## F-43m AlP(110) on I-42d CuBSe2(101)
r2SCAN+rVV10 results
interface separation energy: 1.22 J m-2
shortest distance across the interface: 2.16 Å
interfacial dipole: 0.112 eV

## Sc2IrGe2 (space group P4/mbm)
DFT (r2SCAN) results
g(E$_F$): 0.53 per eV per atom

## Ni$_5$Rh$_2$Cu (space group I4/mmm)
DFT (r2SCAN) results
R at λ = 450 nm: 70 %
R at λ = 550 nm: 69 %
R at λ = 633 nm: 73 %
R at λ = 650 nm: 73 %

## calcium indium oxide (CaIn$_2$O$_4$) (space group Fd$\bar{3}$m), tin at the indium position (Sn$_{\mathrm{In}}$)
hybrid DFT (HSE06) results
(1+/0) level relative to the valence band maximum: 3.51 eV
(1+/0) level's depth below the conduction band minimum: 0.05 eV

## AlGeTe (space group R$\bar{3}$m)
r2SCAN+rVV10 results
wavenumber of the lowest optical phonon at the Γ point: 45 cm⁻¹
highest zone-centre phonon wavenumber with the longitudinal-optical (LO) correction: 405 cm⁻¹
largest eigenvalue of the static dielectric tensor: 11.6

## Li4RhAg3 (space group R-3m)
DFT (r2SCAN) results
computed electronic band gap: 0.00 eV

## BaBi$_2$O$_4$ (space group C2/m), lanthanum at the barium position (La$_{\mathrm{Ba}}$)
hybrid DFT (HSE06) results
remark: further charges may be stable
(1+/0) level relative to the valence band maximum: 3.69 eV
(1+/0) level's depth below the conduction band minimum: 0.03 eV

## CuTi$_2$O$_2$(PO$_4$)$_2$ (space group P2$_1$/c), (001) slab, terminated by Ti over O
DFT (r2SCAN) results
isotropic surface stress f (tensile positive): -0.2 N/m

## Ni$_3$As$_2$Se$_2$ (space group C2/m)
DFT (r2SCAN) results
formation energy from the elements: -0.28 eV per atom

## NH4CuWSe4 (space group P1)
r2SCAN+rVV10 results
nitrogen electric field gradient (V$_{zz}$): -0.36 ×10²¹ V/m²
EFG asymmetry parameter η at the N site: 0.86
N quadrupolar coupling constant C$_Q$ (absolute value): 0.179 MHz
highest pure quadrupole resonance frequency of nitrogen: 0.173 MHz
copper electric field gradient (V$_{zz}$): -1.32 ×10²¹ V/m²
EFG asymmetry parameter η at the Cu site: 0.34

## InMo3Se3 (space group P63/m)
HSE06 with spin–orbit coupling results
thermoelectric power of the undoped crystal parallel to the a axis at 300 K: 6 μV/K
thermoelectric power of the undoped crystal parallel to the a axis at 600 K: -12 μV/K
thermoelectric power of the undoped crystal parallel to the a axis at 900 K: -35 μV/K
Seebeck tensor component S$_{cc}$ at 300 K without doping: 9 μV/K
Seebeck tensor component S$_{cc}$ at 600 K without doping: 2 μV/K
Seebeck tensor component S$_{cc}$ at 900 K without doping: -1 μV/K

## Zr$_2$CuSi$_4$ (space group Cmcm), hafnium at the zirconium position (Hf$_{\mathrm{Zr}}$) (10-fold site), with 12.5% hafnium
DFT-PBEsol results
electronic density of states near the Fermi level (within about 0.4 eV): 0.270 states/eV per atom

## Ba$_2$AlNpS$_6$ (space group Fm$\bar{3}$m)
DFT (r2SCAN) results
Fermi-level DOS projected onto Ba 5d orbitals (per eV per Ba atom): 0.011
Fermi-level DOS projected onto Al 3p orbitals (per eV per Al atom): 0.045
Fermi-level DOS projected onto Np 6d orbitals (per eV per Np atom): 0.032
Fermi-level DOS projected onto Np 5f orbitals (per eV per Np atom): 1.13
Fermi-level DOS projected onto S 3p orbitals (per eV per S atom): 0.067

## CoAg$_4$Al$_3$ (space group Pm), fixed CoAg$_4$Cu$_3$ cell
hybrid DFT (HSE06) results
computed electronic band gap: 0.00 eV

## SrCu$_2$O$_2$ (space group I4$_1$/amd), nitrogen at the oxygen position (N$_{\mathrm{O}}$)
r2SCAN with HSE06 band edges results
remark: further charges may be stable
(0/1-) level relative to the valence band maximum: 1.41 eV
(0/1-) level's depth below the conduction band minimum: 1.78 eV

## KNiOs$_2$O$_8$ (space group C2/m)
r2SCAN+U results
average Bader volume of K: 18.7 Å³
average Bader volume of Ni: 8.8 Å³
average Bader volume of Os: 12.0 Å³
average Bader volume of O: 14.1 Å³